First-principles data

Q: What does DFT-r2SCAN give for EuNi2Ga3 [#63]?
A: The resistivity × MFP, worst axis is 23.5 ×10⁻¹⁶ Ω m².

Task: estimate the r²SCAN+rVV10 result for Rb6H5I [#12].
Answer: valence-band hole effective mass at an angle of 16° to the reciprocal axis c* 2.5 m0, hole effective mass along b 5.6 m0 and hole mass 16° off the a-axis 5.8 m0

Q: What does MACE-MPA-0 (machine-learned potential) give for Fe2Au6Cu [#12]?
A: The average volume per atom is 16.2 Å3/atom.

Task: estimate the PET-OMat-S+D3(BJ) (machine-learned potential) result for Hg3Zn3Se4Te2 [#8] (at 1.5 GPa) (remark: without LO-TO splitting).
Answer: highest phonon wavenumber at q = 0 (without LO–TO splitting) 218 cm^-1